First-principles data

Compound; Space group; System; Method; Remark; Result
NaPdSb; P63/mmc; -; r2SCAN; -; "theoretical density 7.020 g/cm^3; nearest-neighbor distance averaged over all atoms 2.841 angstrom; unit-cell parameter a 4.767 angstrom; lattice parameter c 6.039 angstrom; mean Na-site bond distance (CN = 12) 3.119 angstrom"
La2CoIrGe2; P-4m2; -; PBEsol; -; cell volume per atom 20.6 Å^3/atom
orthorhombic YFeO3; Pnma; -; HSE06; doubtful: the run may have ended in a false, metastable or unconverged electronic or spin state; total magnetic moment per atom 0.60 Bohr magnetons per atom
Ag2InAlSe4(101); I-4; outermost layer Se, subsurface Al, Se and In, from the bulk band edges; HSE06; -; E_vac − E_VBM 6.29 eV